DFT results

Ti2SnO6 (titanium tin oxide) (P-31m), V_{Sn} defect | r²SCAN with HSE06 band edges | E(0/+) - E_VBM: 1.06 eV | E_CBM - E(0/+): 2.42 eV | E(4-/0) - E_VBM: 1.28 eV | E_CBM - E(4-/0): 2.20 eV
zirconium disulfide (R-3m), Sc_{Zr} defect | r²SCAN+rVV10 with HSE06 band edges | E(-/0) - E_VBM: 0.02 eV | E_CBM - E(-/0): 1.61 eV
TlDySe2 (thallium dysprosium selenide) (R-3m), Dy_{i} defect | r²SCAN+rVV10 with HSE06 band edges (remark: 4f levels left out) | E(-/0) - E_VBM: 1.48 eV | E_CBM - E(-/0): 0.22 eV
ordered Hf0.5Ti0.5O2 (I4_1/a), Al_{Hf} defect | r²SCAN with HSE06 band edges | E(-/0) - E_VBM: 0.88 eV | E_CBM - E(-/0): 4.09 eV
Pr3Rb3P4S16 (P-1), Rb_{Pr} defect, 2i position, fractional coordinates 0.26, 0.72, 0.26 | r²SCAN+rVV10 with HSE06 band edges (remark: 4f levels left out) | E(2-/-) - E_VBM: 1.27 eV | E_CBM - E(2-/-): 2.00 eV
CaF2 (Fm-3m), vacancy of Ca next to interstitial H | PBE0 | E(-/0) - E_VBM: 1.89 eV
CaAgScS3 (calcium silver scandium sulfide) (P2_1/m), La_{Ca} defect | r²SCAN with HSE06 band edges | E(0/+) - E_VBM: 1.54 eV | E_CBM - E(0/+): 0.02 eV
Ca4Bi2O (I4/mmm), interstitial H | r²SCAN+rVV10 with HSE06 band edges | E(-/+) - E_VBM: 0.29 eV | E_CBM - E(-/+): 1.14 eV